DFT results

r²SCAN predicts that Li$_{2}$Ti$_{2}$As$_{2}$O in I4/mmm has a volume of the unit cell of 223.0 Å³, a number of formula units Z of 2 and a volume per atom of 15.93 Å³.
GGA-PBE predicts that Hf(TeO3)2 in P21/c has a unit cell volume (18 atoms) of 324.4 Å³ and a volume per atom of 18.02 Å³.
r²SCAN predicts that Ti$_{7}$MnAl$_{24}$ in Pm$\bar{3}$m has a unit-cell volume (Z = 1) of 494.1 Å³ and a volume per atom of 15.44 Å³.
HISS gives Co3Si in Pm-3m a unit cell volume of 46.27 Å³, a number of atoms in the cell of 4 and a volume per atom of 11.57 Å³.